formula & symmetry & system & experiment & theory & remark & result \\
\hline
Sr3In2Bi4 & Pnnm & - & - & r2SCAN+rVV10 & - & N(EF) including spin-orbit coupling 0.09 per eV per atom \\
FePt4 & I4/m & - & - & r²SCAN & - & stiffness matrix element C11 338 GPa; stiffness matrix element C12 195 GPa; stiffness matrix element C13 212 GPa; stiffness matrix element C33 310 GPa; stiffness matrix element C44 99.6 GPa; stiffness matrix element C66 77.6 GPa \\
CdIn2S4 & I-42m & on the lattice of CdIn2Se4 & unstrained CdIn2S4 (Fd-3m): static permittivity 17 & r²SCAN & - & static k value 9.3 \\
Sb2S3 (100)/SnS (100) interface & - & - & - & r2SCAN+rVV10 & - & work of separation W_sep 0.276 J m⁻²; closest atomic contact across the interface 3.36 angstrom; dipole-induced potential shift at the interface 0.0621 eV \\
Hf2TaBi & P4/mmm & - & - & r²SCAN & - & electric field gradient Vzz at Hf -5.32 ×10²¹ V/m²; Hf-site field-gradient asymmetry parameter 0.00; absolute value of eQV_zz/h at the hafnium nucleus 434 MHz; highest-frequency Hf NQR line 93.0 MHz; electric field gradient Vzz at Ta 31.9 ×10²¹ V/m²; Ta-site field-gradient asymmetry parameter 0.00 \\
Rb3AuF8 & P63mc & - & - & r²SCAN & - & E above hull 30 meV per atom; cohesive energy 3.12 eV per atom; ρ_calc 4.61 g/cm³; formation enthalpy with spin-orbit coupling -2.087 eV per atom \\
Pt2GaCrO8 & Cmmm & at 600 K & - & r²SCAN & metallic, and in good metals electrons carry most of the heat; the lattice part leaves out scattering by electrons, so may be too high & κL 14 W/m·K; lattice contribution to thermal conductivity in the isotopically pure limit 14 W/m·K; lattice thermal conductivity at a grain size of 100 nm 9.6 W/m·K; lattice thermal diffusivity 3.9 mm²/s; volumetric heat capacity at constant volume 3.67 MJ/(m³ K); heat-capacity-weighted anharmonic linewidth-to-frequency ratio in percent 1.9 \\
Mn3Si & Pm-3m & - & - & HISS & doubtful & lowest zone-center optical phonon frequency (negative if imaginary) 159.4 1/cm \\
Sr10(PO4)6S & P-3 & - & - & r²SCAN & - & heat capacity per unit mass at room temperature 0.504 J g⁻¹ K⁻¹ \\
GaAl3N4 & Pmn21 & C dopant on a N site (C(N)), site 2a at 0 0.17 0.39 & - & r2SCAN with HSE06 band edges & - & unpaired electron number in the q = +2 state 3; unpaired electron number in the q = +1 state 2; unpaired electron number in the q = 0 state 1; unpaired electron number in the q = -1 state 0.00 \\
WMoF6 & R-3 & at 300 K & - & r2SCAN+U & - & phonon thermal conductivity along the a axis 5.7 W/m·K; b-axis lattice thermal conductivity 5.7 W/m·K; c-axis lattice thermal conductivity 8.9 W/m·K \\
ZnTiTeO6 & P312 & - & - & DD-r2SCANH & - & calculated minimum direct energy gap 4.676 eV \\